SnInNa (P63mc, No. 186) by HSE → computed band gap with spin-orbit coupling 0.00 eV